{"formula": "Sn4Se5", "sg": "I4/m, tetragonal", "xc": "MACE-MPA-0 (machine-learned potential)", "unit cell volume (Z = 2) [Å³]": 501.6}
{"formula": "ordered Cd0.25Hg0.75Se0.25S0.25Te0.5", "sg": "Cm, monoclinic", "xc": "Stillinger-Weber (force field)", "unit cell volume [Å³]": 479.2, "number of atoms in the cell": 16, "volume per atom [Å³]": 29.95}
{"formula": "Cs2Hg3S4", "sg": "Ibam, orthorhombic", "xc": "MS2", "unit cell volume (36 atoms) [Å³]": 1076, "volume per atom [Å³]": 29.90}
{"formula": "Y3C", "sg": "Immm", "xc": "HSE06", "unit cell volume (8 atoms) [Å³]": 206.4}
{"formula": "tetragonal YNbO4", "xc": "MACE-MPA-0 (machine-learned potential)", "unit cell volume [Å³]": 311.2, "number of formula units Z": 4}
{"formula": "Sr3Ni2O5", "sg": "Cmmm, orthorhombic", "xc": "PET-OMat-S (machine-learned potential)", "unit cell volume [Å³]": 284.4, "number of formula units Z": 2, "volume per atom [Å³]": 14.22}
{"formula": "TiV2S7", "sg": "P2_1/m, monoclinic", "xc": "r2SCAN+rVV10", "unit cell volume [Å³]": 374.8, "number of atoms in the cell": 20, "volume per atom [Å³]": 18.74}
{"formula": "GeSc2SeTe3", "sg": "Imm2, orthorhombic", "xc": "PET-OMAD-S (machine-learned potential)", "unit cell volume [Å³]": 376.1, "number of atoms in the cell": 14, "volume per atom [Å³]": 26.87}
{"formula": "LaGa(PO4)2", "sg": "P-3", "xc": "r2SCAN", "unit cell volume [Å³]": 141.8, "number of atoms in the cell": 12}
{"formula": "RuCuAl4", "sg": "C2/m, monoclinic", "xc": "PBEsol", "unit cell volume [Å³]": 166.0, "number of atoms in the cell": 12, "volume per atom [Å³]": 13.83}
{"formula": "AuGaO3", "sg": "C2/c, monoclinic", "xc": "SevenNet-0 (machine-learned potential)", "unit cell volume (20 atoms) [Å³]": 253.0}
{"formula": "TlCaZrF7", "sg": "Cmcm", "xc": "r2SCAN", "unit cell volume [Å³]": 654.0, "number of atoms in the cell": 40}